DFT results

Task: estimate the r2SCAN with HSE06 band edges result for V_Li in α-dilithium oxide (defect formation energy minimized over growth conditions) (remark: further charges may be stable).
Answer: formation energy with Fermi level at valence band top (charge 0) 1.07 eV and formation energy with Fermi level at valence band top (charge -1) 2.67 eV

Q: What does r2SCAN+rVV10 with HSE06 band edges give for Te_S in Cd3 S2 Te1 [Fdd2, no. 43] (Wyckoff site 8a, (x, y, z) = (0, 0, 0.14), atomic chemical potentials minimizing the defect formation energy)?
A: The formation energy with Fermi level at valence band top (charge +2) is 1.05 eV and the formation energy with Fermi level at valence band top (charge 0) is 0.06 eV.